Compound, Symmetry, Method, Remark, Net magnetic moment [μB/formula unit]
tetragonal K₂PtI₄, P4/mmm, r²SCAN, -, 0.00
trigonal MoVTe₂Se₂, P3m1, rev-vdW-DF2, another spin order may be lower, 0.81
tetragonal Y₇V₈TcO₃₂, I4̄, r²SCAN, the magnetic order is undecided, 4.00
triclinic MoO₃, P1̄, r²SCAN+rVV10, -, 0.00
orthorhombic Rh₅Pt, Amm2, r²SCAN, -, 1.81
tetragonal Sr₂Cu₆P₅, I4/mmm, r²SCAN, -, 0.00
orthorhombic MnV₂B₄, Immm, r²SCAN+rVV10, another spin order may be lower, 2.32
orthorhombic NaSrAuGe, Ama2, PBE, -, 0.00
trigonal Cu₁₉Sn₂₀I, P3m1, r²SCAN+rVV10, -, 0.00
trigonal Na₃Ba₂N, P3̄m1, r²SCAN, -, 0.00
Mo3Pt3Co2, Pmm2, BLYP, another spin order may be lower, 2.82
Y2Pd6B, P4/mmm, r²SCAN, -, 0.00
trigonal Cs₂HfF₆, P3̄m1, r²SCAN, -, 0.00
tetragonal GdCoPb₅, P4/mmm, PBEsol, another spin order may be lower, 7.62
orthorhombic BaSi₂O₅, Pmn2₁, r²SCAN, -, 0.00
tetragonal BeSi₅As₂, P4̄m2, r²SCAN, -, 0.00
cubic double perovskite Ba₂MgWO₆, -, r²SCAN0, -, 0.00
rhombohedral BiInO₃, R3̄, r²SCAN+rVV10, -, 0.00
monoclinic Sc₂Ir₃Si₅, C2/c, r²SCAN, -, 0.00
orthorhombic Cr₃BO₆, Pnma, r²SCAN, the magnetic order is undecided, 0.00
YZn2, Imma, r²SCAN, -, 0.00
La2SbN, P4/nmm, r²SCAN+rVV10, -, 0.00
Pd4PtNi5, C2/m, PBEsol, another spin order may be lower, 5.30
triclinic Cu₂ZnSnTe₂Se₂, P1, r²SCAN, -, 0.00